| Crystal | Space group | Case | Theory | Remark | Result |
|---|---|---|---|---|---|
| ordered Hf0.5Zr2.5Al | Pbam, No. 55 | - | DFT (r2SCAN) | - | energy above hull (E_hull) 14 meV/atom; cohesion energy 5.55 eV atom⁻¹; N(EF) 0.70 per eV per atom; Sommerfeld constant without mass enhancement 6.60 mJ/(mol K²); ρ 6.86 g/cm^3; heat of formation with spin-orbit effects included -0.297 eV atom⁻¹ |
| Ni2TeSe6 | P-31m, No. 162 | - | PBEsol+DMFT | - | linear specific heat coefficient γ 14.805 mJ/(mol K²) |
| PtS-type platinum monoxide (PtO) | - | - | DFT (PBEsol) | - | average linear thermal expansion coefficient at room temperature 4.658 ×10⁻⁶ K⁻¹; Gruneisen gamma at room temperature 1.165; Cp at room temperature 38.46 J/(mol K); entropy at 298.15 K 44.32 J/(mol K) |
| Ni2Co3 | R-3m, No. 166 | - | PBEsol+DMFT | - | linear specific heat coefficient γ 86.95 mJ/(mol K²) |
| perovskite potassium trifluorozincate (KZnF3) | - | - | DFT (r2SCAN) | - | molar heat capacity at constant volume at 50 K 27.0 J/(mol K); molar heat capacity at constant volume at 100 K 66.5 J/(mol K); molar heat capacity at constant volume at 200 K 100.5 J/(mol K); molar heat capacity at constant volume at 298 K 112.0 J/(mol K); molar heat capacity at constant volume at 600 K 121.5 J/(mol K); molar heat capacity at constant volume at 1000 K 123.5 J/(mol K) |
| YZrTaN3 | P21/m | - | DFT (r2SCAN) | - | energy above hull (E_hull) 49 meV/atom; cohesion energy 7.08 eV atom⁻¹; N(EF) 0.26 per eV per atom; Sommerfeld constant without mass enhancement 3.60 mJ/(mol K²); ρ 9.02 g/cm^3; heat of formation with spin-orbit effects included -1.718 eV atom⁻¹ |
| a-(Li2O)0.05(GeO2)0.95 | - | - | r²SCAN+rVV10 | a learned potential made the glass; the cells have voids | vibrational entropy at room temperature 2.32 k_B per atom; vibrational zero-point energy 78.5 meV/atom |
| CaNi3ZnAl | P2/m | -1.5% uniaxial strain along [100] | PBEsol+DMFT | - | linear specific heat coefficient γ 9.012 mJ/(mol K²) |